Calculated properties

With DFT-r2SCAN, we obtain for La5RuSn2 in Pbam, #55 a main component Vzz of the EFG tensor at Ru of 16.3 ×10²¹ V/m², a ruthenium electric field gradient (EFG) asymmetry parameter of 0.38, a magnitude of the Ru quadrupole coupling constant of 181 MHz, a highest nuclear quadrupole resonance frequency of ruthenium of 52.8 MHz, a main component Vzz of the EFG tensor at Sn of 5.84 ×10²¹ V/m² and a tin electric field gradient (EFG) asymmetry parameter of 0.11.
Calculations on Sr2Pt4AgZn3 in P-4m2, #115 with DFT-r2SCAN yield a main component Vzz of the EFG tensor at Sr of 1.65 ×10²¹ V/m², a strontium electric field gradient (EFG) asymmetry parameter of 0.50, a magnitude of the Sr quadrupole coupling constant of 12.1 MHz, a highest nuclear quadrupole resonance frequency of strontium of 1.98 MHz, a main component Vzz of the EFG tensor at Ag of -0.76 ×10²¹ V/m² and a silver electric field gradient (EFG) asymmetry parameter of 0.00.
Calculations on Pt6B in C2/c, #15 with DFT-r2SCAN yield a main component Vzz of the EFG tensor at B of 0.04 ×10²¹ V/m².
With DFT-r2SCAN, we obtain for Ag8ZnAl2 in C2/m, #12 a main component Vzz of the EFG tensor at Zn of -0.77 ×10²¹ V/m², a zinc electric field gradient (EFG) asymmetry parameter of 0.60, a magnitude of the Zn quadrupole coupling constant of 2.27 MHz, a highest nuclear quadrupole resonance frequency of zinc of 0.643 MHz, a main component Vzz of the EFG tensor at Al of -0.60 ×10²¹ V/m² and an aluminum electric field gradient (EFG) asymmetry parameter of 0.07.